First-principles data

Formula, Symmetry, Functional, Remark, Result
Fe2PtCu, I4/mmm, r2SCAN, -, volume of the unit cell (Z = 2) 103.1 Å³; volume per atom 12.89 Å³
FeCuSb2Te2, Pmc21, PBEsol, not the ground state, unit cell volume (Z = 2) 331.5 Å³; volume per atom 27.62 Å³
CoSe, P63/mmc, vdW-DF-C09, -, conventional cell volume (4 atoms) 58.48 Å³
PdCu3, P63/mmc, r2SCAN, -, unit-cell volume 99.02 Å³; number of formula units Z 2; volume per atom 12.38 Å³